Compound, Symmetry, Functional, Remark, Result
LaMgNiIn3, Pmma, r²SCAN, -, ΔE_hull 0.0 meV/atom; cohesive energy 3.39 eV atom⁻¹; N(EF) 0.27 per eV per atom; band value of the electronic specific heat coefficient 3.78 mJ/(mol K²); volumetric mass density 7.06 g/cm^3
NiRuSi, Pnma, r²SCAN, -, ΔE_hull 0.0 meV/atom; cohesive energy 5.73 eV atom⁻¹; N(EF) 0.66 per eV per atom; band value of the electronic specific heat coefficient 4.65 mJ/(mol K²); volumetric mass density 8.79 g/cm^3
Pd6AuAl, P4/mmm, r²SCAN, -, ΔE_hull 28 meV/atom; cohesive energy 4.30 eV atom⁻¹; N(EF) 0.88 per eV per atom; band value of the electronic specific heat coefficient 16.64 mJ/(mol K²); volumetric mass density 11.92 g/cm^3; formation energy with SOC -0.349 eV atom⁻¹
AcSiBr, R-3m, r2SCAN+rVV10, -, ΔE_hull 38 meV/atom; cohesive energy 4.79 eV atom⁻¹; N(EF) 0.31 per eV per atom; band value of the electronic specific heat coefficient 2.16 mJ/(mol K²); volumetric mass density 6.19 g/cm^3; formation energy with SOC -1.408 eV atom⁻¹
SrPtZnSi2, I-4m2, r²SCAN, -, ΔE_hull 35 meV/atom; cohesive energy 4.32 eV atom⁻¹; N(EF) 0.30 per eV per atom; band value of the electronic specific heat coefficient 3.50 mJ/(mol K²); volumetric mass density 7.33 g/cm^3; formation energy with SOC -0.651 eV atom⁻¹
VCoP2, Pmc2_1, r²SCAN, -, ΔE_hull 82 meV/atom; cohesive energy 4.70 eV atom⁻¹; N(EF) 0.30 per eV per atom; band value of the electronic specific heat coefficient 2.88 mJ/(mol K²); volumetric mass density 5.78 g/cm^3
Y3PdGe3, C2/m, r²SCAN, -, ΔE_hull 2 meV/atom; cohesive energy 5.02 eV atom⁻¹; N(EF) 0.42 per eV per atom; band value of the electronic specific heat coefficient 6.93 mJ/(mol K²); volumetric mass density 6.55 g/cm^3
HfZr3Sn2N2, P3m1, r²SCAN, -, ΔE_hull 92 meV/atom; cohesive energy 6.13 eV atom⁻¹; N(EF) 0.42 per eV per atom; band value of the electronic specific heat coefficient 7.84 mJ/(mol K²); volumetric mass density 8.70 g/cm^3; formation energy with SOC -1.191 eV atom⁻¹
amorphous Si54Al24Y22 oxynitride with 5% N, -, r2SCAN+rVV10, a learned potential made the glass, vibrational entropy at 300 K 1.85 k_B per atom; zero point energy EZP 92.8 meV/atom
AgCu2Al, P-6m2, r²SCAN, -, entropy at 298.15 K 137.24 J/(mol K)
Ca3Ga5Al6, Pmmn, r²SCAN, -, ΔE_hull 56 meV/atom; cohesive energy 3.34 eV atom⁻¹; N(EF) 0.26 per eV per atom; band value of the electronic specific heat coefficient 8.7 mJ/(mol K²); volumetric mass density 3.66 g/cm^3
non-crystalline In0.59Hf0.3Sn0.11O1.71, -, r2SCAN+rVV10, a learned potential made the glass, vibrational entropy at 300 K 2.62 k_B per atom; zero point energy EZP 63.0 meV/atom